When cubic carbon (C) (No. 227) is calculated with AM05, the cell volume is 44.84 Å³ and the number of atoms in the cell is 8.

When trigonal CaMgZnN2 (No. 156) is calculated with r²SCAN, the volume of the unit cell is 63.00 Å³ and the number of formula units Z is 1.